| Crystal | Space group | System | Method | Defect formation energy of the +2 charge state for E_F at the valence band edge [eV] | Defect formation energy of the -1 charge state for E_F at the valence band edge [eV] |
|---|---|---|---|---|---|
| Ba3 O7 Ti2 | Fmm2 | Al-for-Ti substitution, in the growth environment that most promotes this defect | r²SCAN with HSE06 band edges | 0.38 | 2.30 |